Cs2Ag2HfS4 in C222, No. 21 by r²SCAN+rVV10 -> vib. free energy (50 K) 26 meV per atom, vib. free energy (100 K) 19 meV per atom, vib. free energy (200 K) -8 meV per atom, vib. free energy (298 K) -46 meV per atom, vib. free energy (600 K) -205 meV per atom, vib. free energy (1000 K) -475 meV per atom
In2AlMoO6 in R3, No. 146 by r²SCAN+U -> vib. free energy (50 K) 69 meV per atom, vib. free energy (100 K) 68 meV per atom, vib. free energy (200 K) 60 meV per atom, vib. free energy (298 K) 46 meV per atom, vib. free energy (600 K) -35 meV per atom, vib. free energy (1000 K) -196 meV per atom
Zn3P2S8 in P-4n2, No. 118 by r2SCAN meta-GGA -> vib. free energy (50 K) 47 meV per atom, vib. free energy (100 K) 44 meV per atom, vib. free energy (200 K) 29 meV per atom, vib. free energy (298 K) 6 meV per atom, vib. free energy (600 K) -107 meV per atom, vib. free energy (1000 K) -314 meV per atom
hexagonal antiperovskite Ba3SbN in P6_3/mmc, No. 194 by r²SCAN+rVV10 -> vib. free energy (50 K) 22 meV per atom, vib. free energy (100 K) 14 meV per atom, vib. free energy (200 K) -16 meV per atom, vib. free energy (298 K) -57 meV per atom, vib. free energy (600 K) -226 meV per atom, vib. free energy (1000 K) -510 meV per atom